When Rb2LaReN4 (I-4) (keeping the K2LaReN4 lattice) is calculated with DFT-r2SCAN (remark: doubtful), the hole effective mass (harmonic mean over directions) is 2.550 m_0. We ran DFT-HSE06 on LiInGeSe4 (I-4) and found that its cell volume per atom is 26.4 A^3/atom. We ran LAK on Ta2CrRu (Fm-3m) and found that its cell volume per atom is 15.8 A^3/atom. When EuRuGa (P4/nmm) is calculated with DFT-r2SCAN, the europium electric field gradient (Vzz) is -0.54 ×10²¹ V/m², the Eu-site field-gradient asymmetry parameter is 0.00, the unsigned quadrupole coupling constant (QCC) of Eu is 11.8 MHz, the frequency of the uppermost Eu NQR line is 3.54 MHz, the ruthenium electric field gradient (Vzz) is 8.68 ×10²¹ V/m² and the Ru-site field-gradient asymmetry parameter is 0.00.